First-principles data

Q: What does DFT (r2SCAN) give for a-In21.9Sn8.5W4.9O64.7 (remark: a learned potential made the glass)?
A: The static relative permittivity is 17.919.

Task: estimate the DFT (r2SCAN) result for a-Zn21Sn19.4O59.7 (remark: a learned potential made the glass).
Answer: static relative permittivity 13.979

Q: What does DFT (r2SCAN) give for a-Si15.7Al12.2Hf11.4O37N23.7 (remark: a learned potential made the glass)?
A: The static relative permittivity is 11.5.

Q: What does DFT (r2SCAN) give for a-Ga5.5Si5.5Te23.3O65.8 (remark: a learned potential made the glass)?
A: The static relative permittivity is 15.9.

Q: What does DFT (r2SCAN) give for amorphous Sn15Se85 (remark: a learned potential made the glass)?
A: The static relative permittivity is 9.16.

Q: What does DFT (r2SCAN) give for a-Hf23.9Zr7.4Al2.4O66.3 (remark: a learned potential made the glass)?
A: The static relative permittivity is 20.214.

Q: What does DFT (r2SCAN) give for amorphous As12Ge8S80 (remark: a learned potential made the glass)?
A: The static relative permittivity is 5.641.

Q: What does DFT (r2SCAN) give for a-GeAsTe (atomic ratio Ge:As:Te = 29:40:31) (remark: a learned potential made the glass)?
A: The static relative permittivity is 20.628.

Q: What does DFT (r2SCAN) give for amorphous Al60Hf26Ti14 oxide (remark: a learned potential made the glass)?
A: The static relative permittivity is 13.376.

Q: What does DFT (r2SCAN) give for a-Al32.7Mg6.1Si2O59.2 (remark: a learned potential made the glass)?
A: The static relative permittivity is 8.573.

Task: estimate the DFT (r2SCAN) result for amorphous Si76P24 oxide (remark: a learned potential made the glass).
Answer: static relative permittivity 4.170

Task: estimate the DFT (r2SCAN) result for a-Sn23.5Zn8.3Si4.3O63.9 (remark: a learned potential made the glass).
Answer: static relative permittivity 12.803

Task: estimate the DFT (r2SCAN) result for a-BN (atomic ratio B:N = 57:43, mass density 2.684 g cm⁻³) (remark: a learned potential made the glass).
Answer: static relative permittivity 9.181

Task: estimate the DFT (r2SCAN) result for a-Si24.8Al14.5O39.5N21.2 (remark: a learned potential made the glass).
Answer: static relative permittivity 6.704

Task: estimate the DFT (r2SCAN) result for a-Hf16.7Si11Sr5.7Al2.1O64.4 (remark: a learned potential made the glass).
Answer: static relative permittivity 11.863